First-principles data

[HSEsol] barium disulfide (C2/c): cell volume (12 atoms) = 342.7 Å³, volume per atom = 28.56 Å³